Calculated properties

When At3Ba4H4I (I4mm, No. 107) is calculated with r²SCAN, the lowest Γ-point phonon frequency excluding acoustic modes (imaginary reported as negative) is 47.32 cm⁻¹, the ε_∞ (isotropic average) is 4.470, the long-wavelength index of refraction (isotropic average) is 2.114 and the optical anisotropy Δn (n_e − n_o) is 0.003.
We ran r2SCAN+D3(BJ) on Nb2O8TaW (Imm2, No. 44) and found that its volume per atom is 12.0 A^3/atom.